Computed values

r²SCAN predicts that Na2US3 (C2/m) has a mean Bader charge (Na) of 0.87 e, a mean Bader charge (U) of 2.10 e and a mean Bader charge (S) of -1.28 e.
r²SCAN predicts that monoclinic OsSi2 (osmium disilicide) (C2/m) (remark: metallic, and in good metals electrons carry most of the heat) has a bulk over shear modulus of 1.48, a longitudinal sound speed of 6.57 km/s, a transverse sound speed of 3.92 km/s, a mean sound speed of 4.34 km/s, a Debye temperature of 534 K and a minimum lattice thermal conductivity of 1.4 W/(m K).
r²SCAN+rVV10 predicts that rhombohedral GdTa6Cl18 (R-3) has an energy above hull of 0.0 meV/atom, a cohesive energy of 4.89 eV/atom, a density of 5.00 g/cm³ and a formation energy with spin-orbit coupling of -1.769 eV/atom.
r²SCAN predicts that tetragonal Ba2Mg3AgSn4 (P-4m2) has a field gradient Vzz (Ba) of 3.06 ×10²¹ V/m², a field gradient's asymmetry (Ba) of 0.37, a quadrupole coupling size (Ba) of 17.4 MHz and a highest NQR line (Ba) of 8.92 MHz.
r²SCAN predicts that Y3PdIn3Ge2 (P-62m) has a reflectance (450 nm) of 56 %, a reflectance (550 nm) of 48 %, a reflectance (633 nm) of 51 % and a reflectance (650 nm) of 51 %.
r²SCAN predicts that Pd7Cu4Ag (C2/m) has an interband ε2 (3 eV) of 11 and an interband ε2 (5 eV) of 5.6.
r²SCAN predicts that the hexagonal Zr2Ta3Ir(10-11) surface (P63/mmc) (terminated by a half-occupied layer of Ir over Ta) has a surface energy of 2.6 J/m2.
r²SCAN gives monoclinic LiAgV2O4F4 (P2/c) an energy above hull of 0.0 meV/atom, a cohesive energy of 4.95 eV/atom and a density of 4.33 g/cm³.
r²SCAN+U predicts that triclinic MnAlO3 (P-1) has a magnetic moment of 0.0 μB/atom.
r²SCAN+rVV10 gives amorphous SiO2-ZrO2 (molar ratio 92:8) (remark: a learned potential made the glass) an electronic dielectric constant of 2.29 and a static dielectric constant of 4.34.
r²SCAN predicts that amorphous Fe72Nb11Si9B8 (remark: a learned potential made the glass) has a density of 7.398 g/cm³, a mean coordination of 12.216, a mean bond length of 2.578 Å and a formation energy of 0.007 eV/atom.
r²SCAN predicts that orthorhombic Mg3ZrPt4 (Pmma) has a field gradient Vzz (Zr) of -3.75 ×10²¹ V/m², a field gradient's asymmetry (Zr) of 0.29, a quadrupole coupling size (Zr) of 16.0 MHz and a highest NQR line (Zr) of 4.71 MHz.
r²SCAN gives rhombohedral Mg2PSe (R3m) (calculated at 300 K) a cubic forces at classical thermal displacements percent of harmonic of 21, a four phonon percent of heat carrying phonons scattering of 9 and a tunnelling percent of conductivity of 15.
r²SCAN gives trigonal Ba2AgSn6 (P-3m1) a colour CIELAB (L*) of 83, a colour CIELAB (a*) of -1, a colour CIELAB (b*) of 1 and a colour CIELAB (C*) of 1.
r²SCAN gives the rhombohedral In3AlO6(11-20) surface (R-3) (terminated by a half-occupied layer of O over O and 2 In, from the bulk band edges) a surface electron affinity of 4.5 eV.
HISS gives tetragonal Co5Pt3Pd2 (P4/mmm) a density of states within about 0.4 eV of the Fermi level of 0.365 states/eV per atom, a spin polarisation near the Fermi level of -46.15 % and a largest spin moment on one atom of 2.493 μB.
r²SCAN gives trigonal MgTiTeO6 (P-31c) (calculated at 300 K) a lattice thermal conductivity (a) of 8.1 W/(m K), a lattice thermal conductivity (b) of 8.1 W/(m K) and a lattice thermal conductivity (c) of 5.2 W/(m K).
r²SCAN+U predicts that rhombohedral RbNp(AsO4)2 (R-3) has a formation energy of -2.1 eV/atom.
HSE gives the Y_Hf defect in amorphous Hf18.18N18.18O45.45Si18.18 (remark: this method missed its lab check in oxides; a learned potential made the glass) a standard deviation over sites of the vertical level above valence band (charge 0 to -1) of 0.20 eV.
r²SCAN gives orthorhombic MoRu6Al5 (Immm) a permittivity at 633 nm (ε1) of 11 and a permittivity at 633 nm (ε2) of 18.
r²SCAN+rVV10 predicts that monoclinic (ClO2)BF4 (Cc) has a nearest neighbours (B–F) of 1.38 Å and a nearest neighbours (Cl–O) of 1.41 Å.
Boltzmann equation in r²SCAN predicts that trigonal TlAg2RhO4 (P-31m) (temperature: 300, grain: 50) has a mean lattice thermal conductivity at 300 K by the Boltzmann equation in r2SCAN of 5.43 W/(m K), a lattice thermal conductivity in its worst direction at 300 K by the Boltzmann equation in r2SCAN of 4.24 W/(m K), a ratio of the best direction's lattice thermal conductivity to the worst's at 300 K by the Boltzmann equation in r2SCAN of 1.42, a mean width of the phonons, as a share of their frequency, at 300 K by the Boltzmann equation in r2SCAN of 2.29 %, a share of the lattice thermal conductivity that is tunnelling between modes at 300 K by the Boltzmann equation in r2SCAN of 4.61 % and a mean lattice thermal conductivity in r2SCAN at 300 K in grains of 50 nm of 3 W/(m K).
r²SCAN+rVV10 predicts that monoclinic Mg3Rh2Sb4 (Cc) has a density of 6.33 g/cm³, an energy above competing phases of 160 meV/atom, a cohesive energy of 3.52 eV/atom and a states at Fermi level of 0.43 per eV per atom.
r²SCAN gives orthorhombic Y2RhIrGa4 (Amm2) an electrons per atom (filled shells, Ga 4s) of 1.1, a band centre from the Fermi level (filled shells, Ga 4s) of -6.78 eV, an electrons per atom (filled shells, Ga 4p) of 2.2 and a band centre from the Fermi level (filled shells, Ga 4p) of -3.02 eV.
r²SCAN gives orthorhombic TiCo6Si5 (Cmmm) (under 6 GPa pressure) a density of states within about 0.4 eV of the Fermi level of 0.387 states/eV per atom, a spin polarisation near the Fermi level of 13.23 % and a largest spin moment on one atom of 1.094 μB.
r²SCAN gives orthorhombic LaCoS3 (Pnma) a shear modulus of 50.8 GPa, a Young's modulus of 130 GPa, a Poisson ratio of 0.28, a density of 5.25 g/cm³, a hydrostatic bulk modulus of 97.2 GPa and a universal anisotropy index of 0.61.
r²SCAN+rVV10 predicts that trigonal Ta2NiS4 (P-3m1) has an electrons per atom (filled shells, Ni 3d) of 8.7, a band centre from the Fermi level (filled shells, Ni 3d) of -2.63 eV, an electrons per atom (filled shells, Ta 5d) of 4.0, a band centre from the Fermi level (filled shells, Ta 5d) of -3.67 eV, an electrons per atom (filled shells, S 3p) of 4.5 and a band centre from the Fermi level (filled shells, S 3p) of -4.65 eV.
GGA-PBEsol predicts that monoclinic MnNi2 (P21/m) (uniaxial strain ∥ [100]: +3%) has a density of states within about 0.4 eV of the Fermi level of 1.273 states/eV per atom, a largest spin moment on one atom of 2.822 μB, an energy relative to the unstrained cell of 6.038 meV/atom and a uniaxial stress, positive in tension of 5.795 GPa.
HISS predicts that a neutral Sc interstitial in Ca2ScAg3 (P4/mmm) (24-atom cell) has a density of states within about 0.4 eV of the Fermi level of 0.529 states/eV per atom.
r²SCAN shifted to the HSE06 gap predicts that monoclinic Ag2MnCr2Se6 (C2/m) has a refractive index at 589 nm (at 8° from a) of 3.68, a refractive index at 589 nm (along b) of 3.60 and a refractive index at 589 nm (nearly perpendicular to the ab plane) of 3.88.
r²SCAN shifted to the HSE06 gap gives SrMgGe (Pnma) a refractive index at 589 nm (along a) of 4.39, a refractive index at 589 nm (along b) of 4.53 and a refractive index at 589 nm (along c) of 4.65.
r²SCAN gives tetragonal Ca2Ru2GeSi (P4mm) a shear modulus of 45.1 GPa, a Young's modulus of 112 GPa, a Poisson ratio of 0.24, a density of 5.22 g/cm³, a hydrostatic bulk modulus of 65.9 GPa and a universal anisotropy index of 1.1.